Computed values

crystal; symmetry; theory; result
Ag₅Br₈Li; I-4; r²SCAN+rVV10; "free-carrier plasma frequency 1.93 eV; root-mean-square Fermi velocity 2.44 ×10⁵ m/s; ρ0λ product 34.6 ×10⁻¹⁶ Ω m²; min. plasma freq. 1.22 eV; maximum Drude plasma frequency 2.20 eV; ρ0λ along the best axis 26.6 ×10⁻¹⁶ Ω m²"
CoP₂Zr₂; P6₃/mmc; r²SCAN; "free-carrier plasma frequency 2.48 eV; root-mean-square Fermi velocity 3.99 ×10⁵ m/s; ρ0λ product 33.6 ×10⁻¹⁶ Ω m²; min. plasma freq. 2.21 eV; maximum Drude plasma frequency 2.96 eV; ρ0λ along the best axis 22.3 ×10⁻¹⁶ Ω m²"
Be₄Pt₅Zn; P4/mmm; r²SCAN; "free-carrier plasma frequency 6.68 eV; root-mean-square Fermi velocity 11.6 ×10⁵ m/s; ρ0λ product 13.9 ×10⁻¹⁶ Ω m²; min. plasma freq. 6.34 eV; maximum Drude plasma frequency 7.31 eV; ρ0λ along the best axis 10.9 ×10⁻¹⁶ Ω m²"
C₂NbY₂; C2/c; r²SCAN; "free-carrier plasma frequency 2.33 eV; root-mean-square Fermi velocity 2.96 ×10⁵ m/s; ρ0λ product 28.7 ×10⁻¹⁶ Ω m²; min. plasma freq. 2.05 eV; maximum Drude plasma frequency 2.69 eV; ρ0λ along the best axis 21.9 ×10⁻¹⁶ Ω m²"
BTiV; Cmcm; r²SCAN; "free-carrier plasma frequency 2.79 eV; root-mean-square Fermi velocity 2.11 ×10⁵ m/s; ρ0λ product 14.9 ×10⁻¹⁶ Ω m²; min. plasma freq. 2.46 eV; maximum Drude plasma frequency 3.11 eV; ρ0λ along the best axis 12.4 ×10⁻¹⁶ Ω m²"
PdAu8Al2; C2/m; r²SCAN; "free-carrier plasma frequency 6.56 eV; root-mean-square Fermi velocity 9.58 ×10⁵ m/s; ρ0λ product 11.4 ×10⁻¹⁶ Ω m²; min. plasma freq. 5.97 eV; maximum Drude plasma frequency 7.05 eV; ρ0λ along the best axis 10.2 ×10⁻¹⁶ Ω m²"
MgS₄ScTi; Imma; r²SCAN; "free-carrier plasma frequency 0.78 eV; root-mean-square Fermi velocity 1.41 ×10⁵ m/s; ρ0λ product 146 ×10⁻¹⁶ Ω m²; min. plasma freq. 0.64 eV; maximum Drude plasma frequency 0.88 eV; ρ0λ along the best axis 111 ×10⁻¹⁶ Ω m²"
Ag₂AsCu₂O₆; C2/m; r²SCAN+U; "free-carrier plasma frequency 1.79 eV; root-mean-square Fermi velocity 1.86 ×10⁵ m/s; ρ0λ product 31.5 ×10⁻¹⁶ Ω m²; min. plasma freq. 0.55 eV; maximum Drude plasma frequency 2.84 eV; ρ0λ along the best axis 13.4 ×10⁻¹⁶ Ω m²"
CoRh₅Ti₆; Cmmm; r²SCAN; "free-carrier plasma frequency 3.47 eV; root-mean-square Fermi velocity 2.49 ×10⁵ m/s; ρ0λ product 11.5 ×10⁻¹⁶ Ω m²; min. plasma freq. 3.20 eV; maximum Drude plasma frequency 3.92 eV; ρ0λ along the best axis 9.76 ×10⁻¹⁶ Ω m²"
CoGe₂La₂Ru; P-4m2; r²SCAN; "free-carrier plasma frequency 2.28 eV; root-mean-square Fermi velocity 2.91 ×10⁵ m/s; ρ0λ product 31.4 ×10⁻¹⁶ Ω m²; min. plasma freq. 2.11 eV; maximum Drude plasma frequency 2.60 eV; ρ0λ along the best axis 27.0 ×10⁻¹⁶ Ω m²"
AlIrSi; Amm2; r²SCAN; "free-carrier plasma frequency 4.62 eV; root-mean-square Fermi velocity 6.77 ×10⁵ m/s; ρ0λ product 16.4 ×10⁻¹⁶ Ω m²; min. plasma freq. 3.34 eV; maximum Drude plasma frequency 5.46 eV; ρ0λ along the best axis 10.8 ×10⁻¹⁶ Ω m²"
BaIn₃Sr₃; R-3m; r²SCAN; "free-carrier plasma frequency 2.95 eV; root-mean-square Fermi velocity 4.12 ×10⁵ m/s; ρ0λ product 25.8 ×10⁻¹⁶ Ω m²; min. plasma freq. 2.90 eV; maximum Drude plasma frequency 3.05 eV; ρ0λ along the best axis 24.1 ×10⁻¹⁶ Ω m²"
Mg6Au5Ge; Cmmm; r²SCAN; "free-carrier plasma frequency 6.57 eV; root-mean-square Fermi velocity 10.2 ×10⁵ m/s; ρ0λ product 12.3 ×10⁻¹⁶ Ω m²; min. plasma freq. 6.05 eV; maximum Drude plasma frequency 7.02 eV; ρ0λ along the best axis 11.1 ×10⁻¹⁶ Ω m²"
Fe₈GaNbTa₂; P3m1; r²SCAN; "free-carrier plasma frequency 2.11 eV; root-mean-square Fermi velocity 1.83 ×10⁵ m/s; ρ0λ product 22.2 ×10⁻¹⁶ Ω m²; min. plasma freq. 2.03 eV; maximum Drude plasma frequency 2.15 eV; ρ0λ along the best axis 21.9 ×10⁻¹⁶ Ω m²"
Al₂₀LaTi₂; Fd-3m; r²SCAN; "free-carrier plasma frequency 2.93 eV; root-mean-square Fermi velocity 4.48 ×10⁵ m/s; ρ0λ product 28.9 ×10⁻¹⁶ Ω m²"
FrPbTl; Cm; r²SCAN; "free-carrier plasma frequency 2.85 eV; root-mean-square Fermi velocity 6.05 ×10⁵ m/s; ρ0λ product 38.4 ×10⁻¹⁶ Ω m²; min. plasma freq. 0.36 eV; maximum Drude plasma frequency 4.82 eV; ρ0λ along the best axis 13.6 ×10⁻¹⁶ Ω m²"
Co₂Ga₂In₃Zr₄; P2/m; r²SCAN; "free-carrier plasma frequency 2.62 eV; root-mean-square Fermi velocity 3.75 ×10⁵ m/s; ρ0λ product 28.3 ×10⁻¹⁶ Ω m²; min. plasma freq. 1.64 eV; maximum Drude plasma frequency 3.57 eV; ρ0λ along the best axis 16.5 ×10⁻¹⁶ Ω m²"
Gd₂NiPt₂Sn₃Y; Amm2; r²SCAN; "free-carrier plasma frequency 2.54 eV; root-mean-square Fermi velocity 4.26 ×10⁵ m/s; ρ0λ product 34.8 ×10⁻¹⁶ Ω m²; min. plasma freq. 1.82 eV; maximum Drude plasma frequency 3.27 eV; ρ0λ along the best axis 22.5 ×10⁻¹⁶ Ω m²"
Ta4ZnC2As; P-6m2; r²SCAN; "free-carrier plasma frequency 3.63 eV; root-mean-square Fermi velocity 4.54 ×10⁵ m/s; ρ0λ product 18.2 ×10⁻¹⁶ Ω m²; min. plasma freq. 3.55 eV; maximum Drude plasma frequency 3.67 eV; ρ0λ along the best axis 18.0 ×10⁻¹⁶ Ω m²"
S₇Sc₂Y₃; C2/m; r²SCAN; "free-carrier plasma frequency 2.02 eV; root-mean-square Fermi velocity 5.35 ×10⁵ m/s; ρ0λ product 65.0 ×10⁻¹⁶ Ω m²; min. plasma freq. 0.73 eV; maximum Drude plasma frequency 3.10 eV; ρ0λ along the best axis 28.4 ×10⁻¹⁶ Ω m²"
Au₃Mg₄Ni; P4/mmm; r²SCAN; "free-carrier plasma frequency 7.06 eV; root-mean-square Fermi velocity 9.93 ×10⁵ m/s; ρ0λ product 10.3 ×10⁻¹⁶ Ω m²; min. plasma freq. 5.98 eV; maximum Drude plasma frequency 7.55 eV; ρ0λ along the best axis 9.19 ×10⁻¹⁶ Ω m²"
CeCuSb2; P4/nmm; r²SCAN; "free-carrier plasma frequency 2.66 eV; root-mean-square Fermi velocity 3.52 ×10⁵ m/s; ρ0λ product 32.2 ×10⁻¹⁶ Ω m²; min. plasma freq. 1.16 eV; maximum Drude plasma frequency 3.15 eV; ρ0λ along the best axis 24.9 ×10⁻¹⁶ Ω m²"
Ca₃Ge₂In₃Pd; P-62m; r²SCAN; "free-carrier plasma frequency 3.26 eV; root-mean-square Fermi velocity 6.14 ×10⁵ m/s; ρ0λ product 30.5 ×10⁻¹⁶ Ω m²; min. plasma freq. 3.19 eV; maximum Drude plasma frequency 3.42 eV; ρ0λ along the best axis 25.0 ×10⁻¹⁶ Ω m²"
Mn₂Pt₃Rh₃; Pmmm; r²SCAN; "free-carrier plasma frequency 4.28 eV; root-mean-square Fermi velocity 3.68 ×10⁵ m/s; ρ0λ product 11.1 ×10⁻¹⁶ Ω m²; min. plasma freq. 3.98 eV; maximum Drude plasma frequency 4.46 eV; ρ0λ along the best axis 10.7 ×10⁻¹⁶ Ω m²"
AgCa₃Pd₂; P4/mmm; r²SCAN; "free-carrier plasma frequency 5.11 eV; root-mean-square Fermi velocity 8.86 ×10⁵ m/s; ρ0λ product 17.6 ×10⁻¹⁶ Ω m²; min. plasma freq. 4.83 eV; maximum Drude plasma frequency 5.25 eV; ρ0λ along the best axis 16.3 ×10⁻¹⁶ Ω m²"
InMgY₂; P4/mmm; r²SCAN; "free-carrier plasma frequency 3.55 eV; root-mean-square Fermi velocity 4.14 ×10⁵ m/s; ρ0λ product 17.3 ×10⁻¹⁶ Ω m²; min. plasma freq. 3.47 eV; maximum Drude plasma frequency 3.72 eV; ρ0λ along the best axis 15.9 ×10⁻¹⁶ Ω m²"
Fe₂MoPt; I-4m2; r²SCAN; "free-carrier plasma frequency 3.73 eV; root-mean-square Fermi velocity 3.32 ×10⁵ m/s; ρ0λ product 13.1 ×10⁻¹⁶ Ω m²; min. plasma freq. 3.12 eV; maximum Drude plasma frequency 4.00 eV; ρ0λ along the best axis 11.9 ×10⁻¹⁶ Ω m²"
La₂Ru₁₂Si₇; P-6; r²SCAN; "free-carrier plasma frequency 2.02 eV; root-mean-square Fermi velocity 1.67 ×10⁵ m/s; ρ0λ product 22.2 ×10⁻¹⁶ Ω m²; min. plasma freq. 1.37 eV; maximum Drude plasma frequency 2.91 eV; ρ0λ along the best axis 11.6 ×10⁻¹⁶ Ω m²"
Ir₉La₂Sr; R-3m; r²SCAN; "free-carrier plasma frequency 3.02 eV; root-mean-square Fermi velocity 2.95 ×10⁵ m/s; ρ0λ product 17.0 ×10⁻¹⁶ Ω m²; min. plasma freq. 2.90 eV; maximum Drude plasma frequency 3.07 eV; ρ0λ along the best axis 16.3 ×10⁻¹⁶ Ω m²"
Ni₅RhSe₈; F-43m; r²SCAN; "free-carrier plasma frequency 3.46 eV; root-mean-square Fermi velocity 4.39 ×10⁵ m/s; ρ0λ product 19.2 ×10⁻¹⁶ Ω m²; degree of transport spin polarisation 23 %"
PtZr₃; Cmcm; r²SCAN; "free-carrier plasma frequency 2.62 eV; root-mean-square Fermi velocity 2.40 ×10⁵ m/s; ρ0λ product 19.3 ×10⁻¹⁶ Ω m²; min. plasma freq. 2.11 eV; maximum Drude plasma frequency 3.10 eV; ρ0λ along the best axis 14.8 ×10⁻¹⁶ Ω m²"
CuGaNb; P2₁/m; r²SCAN; "free-carrier plasma frequency 3.89 eV; root-mean-square Fermi velocity 4.63 ×10⁵ m/s; ρ0λ product 16.2 ×10⁻¹⁶ Ω m²; min. plasma freq. 3.38 eV; maximum Drude plasma frequency 4.22 eV; ρ0λ along the best axis 13.8 ×10⁻¹⁶ Ω m²"